First-principles data

- KSrMnCl6 (potassium strontium manganese chloride) (space group C2/c): r²SCAN+U+rVV10 shifted to the HSE06 gap calculated absorption edge offset above E_g 0.07 eV, direct absorption onset at α = 10 μm⁻¹ 2.98 eV, optical absorption coefficient for vertical transitions at a wavelength of 589 nm 0.00 per μm, ideal PCE at 0.5 μm absorber thickness (direct transitions only) 11.4 %
- IrPTe (space group Pbca), electrons: HSE06 + spin-orbit coupling thermoelectric power at 900 K and a carrier density of 1e+18 cm⁻³ -632 uV/K, thermoelectric power at 900 K and a carrier density of 1e+19 cm⁻³ -434 uV/K, thermoelectric power at 900 K and a carrier density of 1e+20 cm⁻³ -244 uV/K, thermoelectric power at 900 K and a carrier density of 1e+21 cm⁻³ -97 uV/K
- Mg2CdZnSe4 (magnesium cadmium zinc selenide) (space group I-42m): Boltzmann equation in the hybrid HSE06 κ_C/(κ_P + κ_C) at 300 K (phonon BTE, HSE06) 1.12 %, κ_L anisotropy (max/min) at 300 K from the HSE06 phonon BTE 1.25, phonon thermal conductivity κ_ph in the direction where it is lowest, from the Boltzmann equation with HSE06 at 300 K 6.83 W/m-K, HSE06-BTE average phonon linewidth normalized by frequency at 300 K 0.85 %, κ_l,avg (HSE06, T = 300 K) 8 W/m-K
- Ce(AsO4)F (space group Pnma): r²SCAN + spin-orbit coupling undoped a-axis Seebeck coefficient at 900 K 906 uV/K, b-axis Seebeck coefficient α_b (undoped, T = 900 K) 1015 uV/K, Seebeck tensor component S_cc at 900 K without doping 988 uV/K
- C8H8N4O2 (space group P-1): r²SCAN+rVV10 E above hull 235 meV atom⁻¹, cohesive energy E_c 4.97 eV/atom, density 1.67 g/cc
- ScZr6In intermetallic (space group P4/mmm), (001) facet, top layer ScZr, then 2 Zr: r²SCAN workfunction 3.5 eV
- Pd4SnTe (palladium tin telluride) (space group Cmcm): r²SCAN palladium 4d density of states at the Fermi energy per eV per palladium atom 0.22, tin 5s density of states at the Fermi energy per eV per tin atom 0.054, tin 5p density of states at the Fermi energy per eV per tin atom 0.31, tellurium 5s density of states at the Fermi energy per eV per tellurium atom 0.071, tellurium 5p density of states at the Fermi energy per eV per tellurium atom 0.37
- C3H12GaN (space group R3m), at 2 GPa: PET-MAD-S 1.6+D3(BJ) (machine-learned potential) (remark: without LO-TO splitting) top zone-centre optical mode 3117 cm⁻¹